DFT-r2SCAN predicts that Cu2In2Se3S (C2) has a unit cell volume (16 atoms) of 378.4 Å³ and a volume per atom of 23.65 Å³. DFT-PBE predicts that YGa2N3 (P-3m1) has a unit cell volume (Z = 1) of 68.63 Å³. HSEsol gives Al₂SnO₅ (Cm) a unit cell volume of 191.2 Å³ and a number of atoms in the cell of 16. DFT-PBE predicts that LiScSiO4 (Cmcm) has a unit cell volume (28 atoms) of 299.6 Å³. DFT-r2SCAN gives ZrTa₂N (P4/nmm) a unit cell volume of 123.4 Å³ and a number of atoms in the cell of 8. DFT-PBEsol predicts that Ag₂SnBi (P3m1) has a unit cell volume of 379.4 Å³ and a number of formula units Z of 4. DFT (LDA) gives LaZn (Pm3̄m) a unit cell volume of 48.47 Å³, a number of atoms in the cell of 2 and a volume per atom of 24.24 Å³. DFT-r2SCAN predicts that CaPd2Ag10 (Fmmm) has a unit cell volume of 962.5 Å³ and a number of formula units Z of 4.